r²SCAN run on Y6PdPtAg4 (space group I4/mmm) finished: cell volume V (Z = 2) = 549.9 Å³, volume per atom = 22.91 Å³
r2SCAN+rVV10 run on CuNbO3 (space group C2/m) finished: cell volume V = 531.2 Å³, number of atoms in the cell = 40